According to r2SCAN meta-GGA, Y<sub>8</sub>RhZn<sub>2</sub> (C2/m, #12) has a resistivity times mean free path along worst axis of 39.7 ×10⁻¹⁶ Ω m² and a spin polarisation of current of 13 %.